{"formula": "intermetallic PtAu4", "sg": "Cmmm", "xc": "r2SCAN meta-GGA", "energy above hull [meV/atom]": 66, "cohesive energy [eV/atom]": 3.81, "states at Fermi level [per eV per atom]": 0.34, "unenhanced Sommerfeld coefficient [mJ/(mol K²)]": 4.05, "density [g/cm³]": 18.62, "formation energy with spin-orbit coupling [eV/atom]": 0.063}
{"formula": "strontium silver nitride Sr4AgN", "sg": "P21/c", "xc": "r2SCAN meta-GGA", "energy above hull [meV/atom]": 106, "cohesive energy [eV/atom]": 2.81, "states at Fermi level [per eV per atom]": 0.51, "unenhanced Sommerfeld coefficient [mJ/(mol K²)]": 7.14, "density [g/cm³]": 3.61}
{"formula": "intermetallic RuPt", "sg": "P4/nmm", "xc": "r2SCAN meta-GGA", "energy above hull [meV/atom]": 0.0, "cohesive energy [eV/atom]": 6.03, "states at Fermi level [per eV per atom]": 0.84, "unenhanced Sommerfeld coefficient [mJ/(mol K²)]": 3.94, "density [g/cm³]": 17.09, "formation energy with spin-orbit coupling [eV/atom]": -0.030}
{"formula": "intermetallic SrAgSn", "sg": "P-6m2", "xc": "r2SCAN meta-GGA", "energy above hull [meV/atom]": 20, "cohesive energy [eV/atom]": 3.20, "states at Fermi level [per eV per atom]": 0.26, "unenhanced Sommerfeld coefficient [mJ/(mol K²)]": 1.86, "density [g/cm³]": 6.28, "formation energy with spin-orbit coupling [eV/atom]": -0.559}